Computed values

Calculations on MgMoPt6 (P4/mmm) with PET-OMAD-S (machine-learned potential) yield a cell volume (Z = 1) of 119.6 Å³.
Calculations on CsK2Cl3 (P-3m1) with r2SCAN meta-GGA yield a unit cell volume (6 atoms) of 208.1 Å³.
With r2SCAN meta-GGA, we obtain for LuGaTe₂ (Fd3̄m) a unit-cell volume of 1933 Å³ and a number of atoms in the cell of 64.
With r2SCAN meta-GGA, we obtain for Zr₄Ni₇Ge₆ (Im3̄m) a unit cell volume (34 atoms) of 492.0 Å³.